Calculated properties

| Formula | Symmetry | Case | Method | Remark | Result |
|---|---|---|---|---|---|
| CaPd4Zn2Al | R-3m | - | r²SCAN | - | nearest-neighbour bond length d(Pd–Al) 2.42 Å; nearest-neighbour bond length d(Pd–Zn) 2.56 Å; nearest-neighbour bond length d(Ca–Pd) 3.00 Å |
| monoclinic Rh₆Ru₂Cr | No. 12 | (001) plane strained biaxially by -1.2% | PBEsol | - | volume 13.0 Å³/atom |
| trigonal Al₄₀Ba₂₁ | No. 157 | - | r²SCAN | - | absorptive part of the interband relative permittivity at 3 eV 15; absorptive part of the interband relative permittivity at 5 eV 4.1 |
| monoclinic zirconia | - | germanium dopant on a zirconium site paired with a lanthanum dopant on a zirconium site (GeZr–LaZr) | HSE06 | the host may rearrange around La_Zr(+2) | association energy (energy cost of separating the pair) for Fermi level at the host's own trapped hole's level 0.51 eV |
| monoclinic Bi₄Mn₄CaBa | No. 6 | - | WC | not the ground state | net magnetization 1.36 μB/atom |
| tetragonal V₄CaO₉ | No. 85 | (001) slab, Ca termination above 4 O and 4 V, from the bulk band edges | HSE06 | - | surface electron affinity 1.39 eV |
| orthorhombic PuCrO₃ | No. 62 | - | r2SCAN+U | - | electron m* (∥ c) 3.0 m0; electron m* (∥ a) 3.4 m0; me*[010] 3.4 m0 |
| tetragonal GaIr₂SrGe | No. 129 | - | r²SCAN | - | shear modulus 54.1 GPa; tensile modulus 143 GPa; Poisson ratio (ν) 0.32; crystal density 10.9 g/cm^3; bulk modulus 135 GPa; universal elastic anisotropy index 0.10 |